| crystal | symmetry | theory | result |
|---|---|---|---|
| La4PtN2 | Cmcm | r2SCAN | ΔE_hull 87 meV/atom; energy of cohesion 5.62 eV atom⁻¹; total DOS at the Fermi energy 0.69 per eV per atom; Sommerfeld constant without mass enhancement 11.34 mJ/(mol K²); volumetric mass density 8.08 g/cm3; ΔEf with SOC -1.184 eV atom⁻¹ |
| intermetallic CaAu2Sn | Fm-3m | r2SCAN | ΔE_hull 52 meV/atom; energy of cohesion 3.63 eV atom⁻¹; total DOS at the Fermi energy 0.34 per eV per atom; Sommerfeld constant without mass enhancement 3.20 mJ/(mol K²); volumetric mass density 10.63 g/cm3; ΔEf with SOC -0.572 eV atom⁻¹ |
| intermetallic Y3ZnAl | Cmcm | r2SCAN | ΔE_hull 27 meV/atom; energy of cohesion 3.82 eV atom⁻¹; total DOS at the Fermi energy 0.63 per eV per atom; Sommerfeld constant without mass enhancement 7.40 mJ/(mol K²); volumetric mass density 4.70 g/cm3 |
| NiCePN | P4/nmm | r2SCAN | ΔE_hull 0.0 meV/atom; energy of cohesion 5.50 eV atom⁻¹; total DOS at the Fermi energy 0.45 per eV per atom; Sommerfeld constant without mass enhancement 4.20 mJ/(mol K²); volumetric mass density 7.22 g/cm3 |
| Nb5GaSb2 | I4/mcm | r2SCAN | ΔE_hull 9 meV/atom; energy of cohesion 5.40 eV atom⁻¹; total DOS at the Fermi energy 0.45 per eV per atom; Sommerfeld constant without mass enhancement 8.40 mJ/(mol K²); volumetric mass density 8.84 g/cm3; ΔEf with SOC -0.390 eV atom⁻¹ |
| Cu3O2(AsF6) | C2/m | r2SCAN+U+rVV10 | ΔE_hull 216 meV/atom; total DOS at the Fermi energy 0.05 per eV per atom; Sommerfeld constant without mass enhancement 1.4 mJ/(mol K²); volumetric mass density 4.33 g/cm3 |
| intermetallic LaNiCu | P-6m2 | r2SCAN | ΔE_hull 18 meV/atom; energy of cohesion 4.38 eV atom⁻¹; total DOS at the Fermi energy 0.65 per eV per atom; Sommerfeld constant without mass enhancement 4.56 mJ/(mol K²); volumetric mass density 7.29 g/cm3 |
| Cs3Fe2Br8 | C2/m | r2SCAN+U+rVV10 | ΔE_hull 49 meV/atom; total DOS at the Fermi energy 0.71 per eV per atom; Sommerfeld constant without mass enhancement 21.8 mJ/(mol K²); volumetric mass density 3.96 g/cm3 |
| intermetallic Ca2CuIn8 | P4/mmm | r2SCAN | ΔE_hull 30 meV/atom; energy of cohesion 2.79 eV atom⁻¹; total DOS at the Fermi energy 0.40 per eV per atom; Sommerfeld constant without mass enhancement 10.4 mJ/(mol K²); volumetric mass density 6.60 g/cm3 |
| Mn6ZnGeN2 | P4/mmm | r2SCAN | ΔE_hull 0.0 meV/atom; energy of cohesion 3.81 eV atom⁻¹; total DOS at the Fermi energy 0.36 per eV per atom; Sommerfeld constant without mass enhancement 8.5 mJ/(mol K²); volumetric mass density 6.54 g/cm3 |
| Mg5ZnIn6 | Immm | r2SCAN | ΔE_hull 35 meV/atom; energy of cohesion 2.13 eV atom⁻¹; total DOS at the Fermi energy 0.36 per eV per atom; Sommerfeld constant without mass enhancement 10.2 mJ/(mol K²); volumetric mass density 5.45 g/cm3 |
| Sn3Y8SbTe4 | R-3m | r2SCAN+rVV10 | ΔE_hull 0.0 meV/atom; energy of cohesion 4.99 eV atom⁻¹; total DOS at the Fermi energy 0.19 per eV per atom; Sommerfeld constant without mass enhancement 7.0 mJ/(mol K²); volumetric mass density 5.93 g/cm3; ΔEf with SOC -1.362 eV atom⁻¹ |
| Fe2ZrCP | Cmcm | r2SCAN | ΔE_hull 53 meV/atom; energy of cohesion 5.78 eV atom⁻¹; total DOS at the Fermi energy 0.53 per eV per atom; Sommerfeld constant without mass enhancement 6.20 mJ/(mol K²); volumetric mass density 6.74 g/cm3 |
| intermetallic HfNb2Sn | P4/mmm | r2SCAN | ΔE_hull 59 meV/atom; energy of cohesion 5.83 eV atom⁻¹; total DOS at the Fermi energy 0.65 per eV per atom; Sommerfeld constant without mass enhancement 6.08 mJ/(mol K²); volumetric mass density 10.26 g/cm3; ΔEf with SOC -0.209 eV atom⁻¹ |
| intermetallic Ca8CuSn2 | C2/m | r2SCAN | ΔE_hull 63 meV/atom; energy of cohesion 2.84 eV atom⁻¹; total DOS at the Fermi energy 0.48 per eV per atom; Sommerfeld constant without mass enhancement 12.4 mJ/(mol K²); volumetric mass density 2.96 g/cm3; ΔEf with SOC -0.378 eV atom⁻¹ |
| Mg2NiCu4Zn | P4/mmm | r2SCAN | ΔE_hull 115 meV/atom; energy of cohesion 3.18 eV atom⁻¹; total DOS at the Fermi energy 0.36 per eV per atom; Sommerfeld constant without mass enhancement 6.72 mJ/(mol K²); volumetric mass density 6.81 g/cm3 |